{"formula": "NbSn3Te5", "sg": "P3", "xc": "r2SCAN+rVV10", "mass density [g/cc]": 6.35, "decomposition energy (negative if stable) [meV per atom]": 42, "E_coh per atom [eV/atom]": 3.63, "DOS(E_F) [per eV per atom]": 0.27}